Calculated properties

DFT-r2SCAN run on monoclinic Al1 Mg1 N3 Sr2 [Pc] finished: magnetic moment = 0.0 μB/atom
DFT-r2SCAN run on orthorhombic Cu2 Si1 Y1 [Pnma] finished: magnetic moment = 0.0 μB/atom
DFT (LDA) run on TiMnAs [P-62m], spins up-up-down finished: magnetic moment = 0.1 μB/atom
DFT-r2SCAN run on trigonal Hf1 P8 Ru1 [P3̄1c] finished: magnetic moment = 0.0 μB/atom
r2SCAN+SOC run on Co4AgNi [P-6m2] finished: magnetic moment = 1.3 μB/atom
r2SCAN+U+rVV10 run on SrCuZn(PO4)2 [P-1] (remark: the magnetic order is undecided) finished: magnetic moment = 0.0 μB/atom
DFT-PBEsol run on rhombohedral Ag2 Cu4 Ni1(112̄0) surface [R3m], 4.0 Å thick finished: magnetic moment = 0.1 μB/atom
r2SCAN+rVV10 run on rhombohedral In1 Te8 Ti4 [R3m] finished: magnetic moment = 0.0 μB/atom
BEEF-vdW run on cubic Co1 Ir1 Sc2 [Fm3̄m] finished: magnetic moment = 0.1 μB/atom
DFT-HSE06 run on tetragonal P2 Ru2 Tb1 [I4/mmm] finished: magnetic moment = 1.2 μB/atom
r2SCAN+U run on hexagonal Fe1 Mn3 O8 [P6₃mc] finished: magnetic moment = 0.3 μB/atom
DFT-r2SCAN run on tetragonal Sr5 Tl3 [I4/mcm] finished: magnetic moment = 0.0 μB/atom
DFT-r2SCAN run on Na2SrCl4 [Cmcm] finished: magnetic moment = 0.0 μB/atom
DFT (LDA) run on cubic Al1 Cu2 V1 [Fm3̄m] finished: magnetic moment = 0.3 μB/atom
DFT-r2SCAN run on fingerite (Cu₁₁V₆O₂₆) finished: magnetic moment = 0.0 μB/atom
DFT-r2SCAN run on Ba2CaCu2HgO6 [P4/mmm] finished: magnetic moment = 0.0 μB/atom
r2SCAN+rVV10 run on VSb2Se7 [P-1] (remark: the magnetic order is undecided) finished: magnetic moment = 0.2 μB/atom
DFT-HSE06 run on UCuGa [P-62m] (remark: doubtful: it relaxed to a cell whose proportions differ from the given one's by over 8%) finished: magnetic moment = 1.0 μB/atom
DFT-r2SCAN run on orthorhombic Ni1 Sc3 Zn1 [Cmcm] finished: magnetic moment = 0.0 μB/atom
r2SCAN+U run on h-triiron tetraoxide [Cmcm] finished: magnetic moment = 0.0 μB/atom [measured: Fe3O4 (magnetite): saturation moment per atom 0.586 μB (saturation moment per formula unit, 0 K)]
r2SCAN+U run on monoclinic F8 Hf1 V2 [C2/m] finished: magnetic moment = 0.0 μB/atom
r2SCAN+U run on monoclinic Al3 Cu1 O6 [C2] finished: magnetic moment = 0.0 μB/atom
PBEsol+SOC run on trigonal Mo2 S3 Te5 V2 [P3m1] finished: magnetic moment = 0.1 μB/atom
r2SCAN+U run on rhombohedral Cs2 F12 Mn3 Sc1 [R3̄m] finished: magnetic moment = 0.8 μB/atom
DFT-r2SCAN run on BaRh2Ge2As4 [P21] finished: magnetic moment = 0.0 μB/atom
r2SCAN+rVV10 run on rhombohedral Pb1 Te1 Y2 [R3̄m] finished: magnetic moment = 0.0 μB/atom
DFT-r2SCAN run on La3Zn4In2 [C2/m] finished: magnetic moment = 0.1 μB/atom
DFT-r2SCAN run on tetragonal Co5 Ru4 [I4/mmm], constrained to the Co₅Pt₄ lattice finished: magnetic moment = 1.4 μB/atom
DFT-r2SCAN run on orthorhombic Co1 Cu1 Fe1 Ge1 Sn1 [Pmma], AFM ↑↓↑↓ finished: magnetic moment = 0.0 μB/atom
r2SCANh run on trigonal As2 Co1 O6 [P3̄1m] finished: magnetic moment = 0.0 μB/atom
r2SCAN+U run on Bi2NiO6 [P42/mnm] finished: magnetic moment = 0.0 μB/atom
DFT-HSE06 run on tetragonal Br1 I5 Rb2 V1 [I4mm] finished: magnetic moment = 0.1 μB/atom